Computed values

Q: What does r2SCAN give for Y6Rh2O in P21/c?
A: The energy above the convex hull is 27 meV per atom, the atomisation energy per atom is 5.42 eV atom⁻¹, the DOS at the Fermi level is 0.70 per eV per atom, the γ_bare is 14.94 mJ/(mol K²) and the density ρ is 5.91 g/cm3.

Q: What does r2SCAN give for ErMnSi in Pnma?
A: The energy above the convex hull is 0.0 meV per atom, the DOS at the Fermi level is 0.76 per eV per atom, the γ_bare is 5.40 mJ/(mol K²), the density ρ is 7.49 g/cm3 and the total magnetic moment without the 4f contribution is 0.00 μB per formula unit.

Task: estimate the r2SCAN+rVV10 result for Tl3NpSn2S6 in C2/m.
Answer: energy above the convex hull 44 meV per atom, atomisation energy per atom 3.92 eV atom⁻¹, DOS at the Fermi level 0.40 per eV per atom, γ_bare 11.3 mJ/(mol K²), density ρ 6.80 g/cm3 and formation energy with SOC -0.768 eV atom⁻¹

Task: estimate the r2SCAN result for MgPd3Sb2 in C2/m.
Answer: energy above the convex hull 95 meV per atom, atomisation energy per atom 3.65 eV atom⁻¹, DOS at the Fermi level 0.37 per eV per atom, γ_bare 5.28 mJ/(mol K²), density ρ 8.47 g/cm3 and formation energy with SOC -0.457 eV atom⁻¹

Task: estimate the r2SCAN result for UMn4Al8 in I4/mmm.
Answer: energy above the convex hull 0.0 meV per atom, atomisation energy per atom 3.93 eV atom⁻¹, DOS at the Fermi level 0.44 per eV per atom, γ_bare 13.4 mJ/(mol K²), density ρ 5.52 g/cm3 and formation energy with SOC -0.308 eV atom⁻¹
When UMn4Al8 (I4/mmm) is measured, the density is 5.6 g/cm³ (ThMn12 type, X-ray density).

Q: What does r2SCAN give for CaRhZn in Imma?
A: The energy above the convex hull is 0.0 meV per atom, the atomisation energy per atom is 3.51 eV atom⁻¹, the DOS at the Fermi level is 0.47 per eV per atom, the γ_bare is 3.30 mJ/(mol K²) and the density ρ is 6.44 g/cm3.

Q: What does r2SCAN give for Pd14AuAl in Amm2?
A: The energy above the convex hull is 37 meV per atom, the atomisation energy per atom is 4.18 eV atom⁻¹, the DOS at the Fermi level is 1.15 per eV per atom, the γ_bare is 43.5 mJ/(mol K²), the density ρ is 11.85 g/cm3 and the formation energy with SOC is -0.153 eV atom⁻¹.

Task: estimate the r2SCAN result for Ca7Pt2Au2 in Imm2.
Answer: energy above the convex hull 22 meV per atom, atomisation energy per atom 3.75 eV atom⁻¹, DOS at the Fermi level 0.42 per eV per atom, γ_bare 10.9 mJ/(mol K²), density ρ 5.93 g/cm3 and formation energy with SOC -0.753 eV atom⁻¹

Q: What does r2SCAN give for YPt2Si2 in Fmmm?
A: The energy above the convex hull is 64 meV per atom, the atomisation energy per atom is 6.07 eV atom⁻¹, the DOS at the Fermi level is 0.38 per eV per atom, the γ_bare is 4.50 mJ/(mol K²), the density ρ is 10.37 g/cm3 and the formation energy with SOC is -1.086 eV atom⁻¹.

Task: estimate the r2SCAN result for YbCu4Cd in F-43m.
Answer: energy above the convex hull 0.0 meV per atom, atomisation energy per atom 3.32 eV atom⁻¹, DOS at the Fermi level 0.72 per eV per atom, γ_bare 10.20 mJ/(mol K²), density ρ 9.89 g/cm3 and formation energy with SOC -0.223 eV atom⁻¹

Q: What does r2SCAN give for Nd2Zn15Ge2 in R-3m?
A: The energy above the convex hull is 74 meV per atom, the DOS at the Fermi level is 0.23 per eV per atom, the γ_bare is 10.5 mJ/(mol K²) and the density ρ is 7.57 g/cm3.

Q: What does r2SCAN give for fcc La in Fm-3m?
A: The energy above the convex hull is 12 meV per atom, the atomisation energy per atom is 3.92 eV atom⁻¹, the DOS at the Fermi level is 1.97 per eV per atom, the γ_bare is 4.64 mJ/(mol K²) and the density ρ is 6.25 g/cm3.
Experiment gives it a Sommerfeld coefficient of 11.3 mJ/(mol K²) (β) and a density of 6.17 g/cm³ (β (cubic)). Experiment gives La (P63/mmc) a cohesive energy of 4.491 eV per atom.

Task: estimate the r2SCAN result for Ba2Mg16Ag in R3m.
Answer: energy above the convex hull 28 meV per atom, atomisation energy per atom 1.87 eV atom⁻¹, DOS at the Fermi level 0.52 per eV per atom, γ_bare 23.4 mJ/(mol K²) and density ρ 2.58 g/cm3

Task: estimate the r2SCAN result for La2NiPd4Sb3 in P-4m2.
Answer: energy above the convex hull 73 meV per atom, atomisation energy per atom 4.49 eV atom⁻¹, DOS at the Fermi level 0.57 per eV per atom, γ_bare 13.4 mJ/(mol K²), density ρ 8.67 g/cm3 and formation energy with SOC -0.833 eV atom⁻¹

Q: What does r2SCAN give for NbFe2B2 in I4/mmm?
A: The energy above the convex hull is 45 meV per atom, the atomisation energy per atom is 6.07 eV atom⁻¹, the DOS at the Fermi level is 0.39 per eV per atom, the γ_bare is 4.65 mJ/(mol K²) and the density ρ is 7.47 g/cm3.

Q: What does r2SCAN give for TaNb14Zn in P4/mmm?
A: The energy above the convex hull is 26 meV per atom, the atomisation energy per atom is 6.22 eV atom⁻¹, the DOS at the Fermi level is 1.11 per eV per atom, the γ_bare is 41.8 mJ/(mol K²), the density ρ is 9.00 g/cm3 and the formation energy with SOC is 0.001 eV atom⁻¹.

Q: What does r2SCAN+rVV10 give for Te2Se in P-3m1?
A: The energy above the convex hull is 83 meV per atom, the atomisation energy per atom is 2.51 eV atom⁻¹, the DOS at the Fermi level is 0.29 per eV per atom, the γ_bare is 2.04 mJ/(mol K²), the density ρ is 6.53 g/cm3 and the formation energy with SOC is 0.064 eV atom⁻¹.

Task: estimate the r2SCAN result for Sc2MgGa in P4/mmm.
Answer: energy above the convex hull 52 meV per atom, atomisation energy per atom 3.51 eV atom⁻¹, DOS at the Fermi level 0.63 per eV per atom, γ_bare 5.92 mJ/(mol K²) and density ρ 3.74 g/cm3

Q: What does r2SCAN give for CaMgZnGa2 in I-4m2?
A: The energy above the convex hull is 31 meV per atom, the atomisation energy per atom is 2.57 eV atom⁻¹, the DOS at the Fermi level is 0.43 per eV per atom, the γ_bare is 5.10 mJ/(mol K²) and the density ρ is 4.37 g/cm3.

Task: estimate the r2SCAN result for Nb2VRh in P42/mmc.
Answer: energy above the convex hull 64 meV per atom, atomisation energy per atom 6.01 eV atom⁻¹, DOS at the Fermi level 0.78 per eV per atom, γ_bare 7.32 mJ/(mol K²) and density ρ 8.80 g/cm3

Q: What does r2SCAN give for Ca2FeAlPO3 in P4/nmm?
A: The energy above the convex hull is 0.0 meV per atom, the atomisation energy per atom is 5.56 eV atom⁻¹, the DOS at the Fermi level is 0.016 per eV per atom, the γ_bare is 0.32 mJ/(mol K²) and the density ρ is 3.92 g/cm3.

Q: What does r2SCAN give for Pd3Ag8 in C2/m?
A: The energy above the convex hull is 0.0 meV per atom, the atomisation energy per atom is 3.28 eV atom⁻¹, the DOS at the Fermi level is 0.24 per eV per atom, the γ_bare is 6.3 mJ/(mol K²) and the density ρ is 10.8 g/cm3.

Task: estimate the r2SCAN result for CaNiRuB2 in I-4m2.
Answer: energy above the convex hull 0.0 meV per atom, atomisation energy per atom 5.54 eV atom⁻¹, DOS at the Fermi level 0.14 per eV per atom, γ_bare 1.60 mJ/(mol K²) and density ρ 5.36 g/cm3

Q: What does r2SCAN give for TiPd9Al2 in P4/mmm?
A: The energy above the convex hull is 19 meV per atom, the atomisation energy per atom is 4.70 eV atom⁻¹, the DOS at the Fermi level is 0.60 per eV per atom, the γ_bare is 16.9 mJ/(mol K²) and the density ρ is 10.04 g/cm3.